First-principles data

## triclinic Pd$_2$BiO$_4$ (P$\bar{1}$, no. 2)
HSE06 + SOC results
undoped carriers of each sign (300 K): 8.1e+15 per cm³
undoped carriers of each sign (600 K): 3.2e+18 per cm³
undoped carriers of each sign (900 K): 2.8e+19 per cm³